## beryl (Be3Al2Si6O18)
r2SCAN, quasi-harmonic to first order, at constant pressure, with the electrons' part, if any results
heat capacity at constant pressure at 300 K by r2SCAN: 429 J/(mol K)
experiment: heat capacity 417 J/(mol K) (beryl, 298 K)

## Cu2Ga2Te3Se in C2
PBEsol results
mean linear thermal expansion coefficient at 300 K: 8.056 10⁻⁶/K
mean Grüneisen parameter at 300 K: 0.917
heat capacity at constant pressure at 300 K: 192.40 J/(mol K)
entropy at 298.15 K: 314.80 J/(mol K)

## WAlB in #63
r²SCAN results
vibrational entropy (50 K): 2.4 J/(mol K)
vibrational entropy (100 K): 12.3 J/(mol K)
vibrational entropy (200 K): 35.7 J/(mol K)
vibrational entropy (298 K): 56.4 J/(mol K)
vibrational entropy (600 K): 101.4 J/(mol K)
vibrational entropy (1000 K): 137.7 J/(mol K)

## BaCa2P2 in #164
r2SCAN+rVV10 results
isochoric heat capacity (50 K): 36.0 J/(mol K)
isochoric heat capacity (100 K): 77.5 J/(mol K)
isochoric heat capacity (200 K): 108.5 J/(mol K)
isochoric heat capacity (298 K): 117.0 J/(mol K)
isochoric heat capacity (600 K): 122.5 J/(mol K)
isochoric heat capacity (1000 K): 124.0 J/(mol K)